intermetallic SrScPt2 in P4/mmm | DFT (r2SCAN) | formation enthalpy -1.06 eV atom⁻¹
intermetallic Pt5Pb in Cmmm | DFT-LDA | mean density of states in a window of roughly ±0.2 eV centred on EF 0.944 states/eV per atom
Ba2Zn3SnGe4 (barium zinc tin germanide) in P-4m2 | DFT (r2SCAN) | ρλ along the worst axis 525 ×10⁻¹⁶ Ω m²
PbCdMnF6 (lead cadmium manganese fluoride) in P-31c | r²SCAN+U | μ_Mn 4.27 Bohr magnetons
KGe3As3 in Pnma | r²SCAN+rVV10 | ΔE_hull 13 meV per atom | atomization energy per atom 3.43 eV atom⁻¹ | ρ 4.51 g/cm^3
intermetallic Ta5Ga13 in Cmmm | DFT (r2SCAN) | ρλ along the worst axis 46.9 ×10⁻¹⁶ Ω m²
V4Mo3Cr in P4/mmm | DFT (r2SCAN) | average interband contribution to Im(ε) in the 800–2500 nm range 41
Ca3AsN(100) [Pnma]/AlAs(110) [F-43m] | r²SCAN+rVV10 with HSE06 band edges | valence band offset Ev(Ca3AsN) − Ev(AlAs) -0.16 eV | conduction band offset Ec(Ca3AsN) − Ec(AlAs) -0.51 eV